First-principles data

Ag₂Al₂Te₃Se (C2), Mg substitutional on Al (MgAl), in the growth that favours it most | r2SCAN+rVV10 with HSE06 band edges | formation energy with Fermi level at valence band top (charge 0): 1.37 eV | formation energy with Fermi level at valence band top (charge -1): 1.43 eV